| formula | space group | method | result |
|---|---|---|---|
| tetragonal VWRh₆ | #123 | DFT-PBEsol | conventional cell volume 108.6 Å³; number of atoms in the cell 8; volume per atom 13.58 Å³ |
| CdGe2Cl6 | C2/m | DFT (LDA) | cell volume 418.0 Å³; number of formula units Z 2 |
| trigonal Sr₂AlIrS₅ | #156 | DFT (r2SCAN) | cell volume V (9 atoms) 201.6 Å³ |
| orthorhombic Ba₃Sr₂Pt | #71 | DFT-PBEsol | volume of the unit cell (12 atoms) 591.3 Å³ |
| tetragonal KRb₃Sr₄Bi₃As | #107 | DFT-PBEsol | unit-cell volume 1058 Å³; number of formula units Z 2 |
| LaNi4B | P6/mmm | DFT (r2SCAN) | volume of the unit cell (Z = 2) 154.4 Å³ |
| LaPt2GeSi | Pmm2 | DFT-PBEsol | unit-cell volume (Z = 2) 184.7 Å³ |
| rhombohedral LiAu₃Bi₂ | #166 | DFT (r2SCAN) | unit cell volume (hexagonal axes, Z = 3) 379.4 Å³ |
| tetragonal Nd₁₀OSe₁₄ | #142 | PBE+D3 | cell volume (200 atoms) 4988 Å³ |
| ilmenite CdSnO₃ | #148 | PET-OMat-S (machine-learned potential) | unit cell volume (hexagonal axes, Z = 6) 408.4 Å³ |
| tetragonal MnCr₇ | #139 | PET-OMat-S (machine-learned potential) | unit cell volume (16 atoms) 184.1 Å³; volume per atom 11.51 Å³ |
| orthorhombic Sc₃Ta₃Ga₂N₂ | #38 | DFT-PBEsol | unit cell volume 301.2 Å³; number of formula units Z 2; volume per atom 15.06 Å³ |
| UO2F2 | R-3m | r²SCAN+rVV10+SOC | unit-cell volume (hexagonal axes, 15 atoms) 229.5 Å³ |
| hcp Hf | P63/mmc | vdW-DF-cx | unit cell volume (2 atoms) 43.52 Å³; volume per atom 21.76 Å³ |
| cubic RhCu₇ | #225 | r²SCAN+rVV10 | conventional cell volume 373.7 Å³; number of formula units Z 4 |
| tetragonal Mg₄LaAg | #123 | hybrid DFT (HSE06) | conventional cell volume (Z = 1) 143.8 Å³; volume per atom 23.97 Å³ |
| ZrWSe2Te2 | P2/m | PBE+D3(BJ) | unit cell volume (6 atoms) 140.5 Å³ |
| HfVP | I4/mmm | DFT (r2SCAN) | volume of the unit cell 180.0 Å³; number of atoms in the cell 12 |
| monoclinic Co₆Ga₄SnGe₃ | #5 | DFT (r2SCAN) | unit-cell volume 373.8 Å³; number of formula units Z 2 |
| monoclinic Pd₃NiSi₃Ge | #6 | DFT (r2SCAN) | conventional cell volume 115.5 Å³; number of atoms in the cell 8 |
| 4H-Cu | - | GFN1-xTB (tight binding) | cell volume 55.93 Å³; number of atoms in the cell 4; volume per atom 13.98 Å³ |
| NbP | P-6m2 | PET-MAD-S 1.6 (machine-learned potential) | conventional cell volume (2 atoms) 31.94 Å³ |
| rhombohedral YAgO₃ | #167 | MACE-MPA-0 (machine-learned potential) | unit cell volume (hexagonal axes, 30 atoms) 389.3 Å³ |
| monoclinic NaCeP₂Se₆ | #14 | optB88-vdW | unit cell volume 1028 Å³; number of formula units Z 4; volume per atom 25.70 Å³ |
| cubic YAg₂Al | #225 | r²SCAN+SOC | cell volume 314.1 Å³; number of formula units Z 4; volume per atom 19.63 Å³ |
| monoclinic Fe₃SbAs₂O₁₂ | #13 | r²SCAN+U | unit cell volume (36 atoms) 363.2 Å³; volume per atom 10.09 Å³ |
| Cs2SnHgBr6 | R-3 | vdW-DF | unit cell volume (hexagonal axes) 1151 Å³; number of formula units Z 3 |
| orthorhombic Pd₃Ru₂PtSi₃ | #38 | MACE-MPA-0 (machine-learned potential) | volume of the unit cell 255.4 Å³; number of formula units Z 2 |
| tetragonal LiSnS₃ | #99 | DFT (r2SCAN) | conventional cell volume 123.5 Å³; number of formula units Z 1 |
| K3NbO(AsO4)2 | Pnma | DFT (r2SCAN) | cell volume V (60 atoms) 963.6 Å³ |
| trigonal ZrTa₂Rh₉ | #164 | BEEF-vdW | unit cell volume (Z = 1) 181.9 Å³ |
| hexagonal V₃In | #194 | MACE-MPA-0 (machine-learned potential) | cell volume 125.8 Å³; number of atoms in the cell 8 |